{"compound": "As₂Hf₆Mn", "space_group": "P6̄2m, no. 189", "method": "PET-OMat-S (machine-learned potential)", "lowest zone-center optical phonon frequency (negative if imaginary) [cm⁻¹]": 76.21}